Calculated properties

Q: What does DFT (r2SCAN) give for Ba3PdSn2O9 in P-3m1?
A: The isochoric specific heat at 298 K is 0.348 J/(g K).

Task: estimate the r2SCAN+rVV10 result for ordered Mg$_{0.5}$Cd$_{0.5}$Te in Amm2.
Answer: isochoric specific heat at 298 K 0.244 J/(g K)